First-principles data

Calculations on cubic NiCo5S8 in F-43m with r²SCAN yield a density of 4.92 g/cm3.
With r²SCAN+SOC, we obtain for holes in orthorhombic Ba3SnO4 in Pmn2_1 a thermoelectric power (TEP) at 300 K with doping of 1e+18 per cubic centimetre of 538 uV/K, a thermoelectric power (TEP) at 300 K with doping of 1e+19 per cubic centimetre of 341 uV/K, a thermoelectric power (TEP) at 300 K with doping of 1e+20 per cubic centimetre of 160 uV/K and a thermoelectric power (TEP) at 300 K with doping of 1e+21 per cubic centimetre of 52 uV/K.